Simulation summary

Formula	Space group	System	Theory	Result
tetragonal AgAl2As2GaTe2	P-4m2	carriers: electrons	PBEsol, with HSE06's band energies	acoustic phonons' share of the electrons' resistance, to the nearest 5% 5 %; electrons' density-of-states mass on HSE06's bands 0.13 mₑ
tetragonal Li2SnSrTe4	I-42m	-	PBEsol, with HSE06's band energies	acoustic phonons' share of the electrons' resistance, to the nearest 5% 0.00 %; momentum relaxation time of electrons 21 fs; electron mobility from full matrix elements, along the best axis 110 cm²/(V s); size of the Seebeck coefficient with 10¹⁸ electrons per cm³, by that model 340 μV/K; electrons' density-of-states mass on HSE06's bands 0.33 mₑ; electron mobility in the basal plane, where the crystal is tetragonal, trigonal or hexagonal 100 cm²/(V s)